Task: estimate the r2SCAN meta-GGA result for the barium gold silicide Ba₂AuSi₃ in Fmmm.
Answer: number of electrons in occupied 5p states per Ba atom 6.0, occupied Ba 5p band center relative to the Fermi level -13.71 eV, number of electrons in occupied 5d states per Au atom 9.7, occupied Au 5d band center relative to the Fermi level -5.12 eV, number of electrons in occupied 3p states per Si atom 3.4 and occupied Si 3p band center relative to the Fermi level -2.85 eV

Task: estimate the r²SCAN+U result for CoCrO4 in Cmcm.
Answer: number of electrons in occupied 3d states per Co atom 7.1, VBM-referenced center of mass of the occupied Co 3d partial DOS -2.69 eV, number of electrons in occupied 3d states per Cr atom 3.9, VBM-referenced center of mass of the occupied Cr 3d partial DOS -4.54 eV, number of electrons in occupied 2p states per O atom 4.8 and VBM-referenced center of mass of the occupied O 2p partial DOS -3.33 eV